Simulation summary

r²SCAN+U predicts that MnGa2O4 (Fd-3m) has a net moment of 0.00 μB/formula unit.
r²SCAN+rVV10 predicts that Y2CSe (P63/mmc) has a total spin moment per formula unit of 0.00 μB.
MS-B86bl predicts that monoclinic Al2AgCo2 (Cm, No. 8) (remark: another spin order may be lower) has a total magnetic moment of 2.13 μB per formula unit.
DFT (PBE) gives CoAg (P4/nmm) (remark: another spin order may be lower) a magnetic moment of 1.63 μB per formula unit.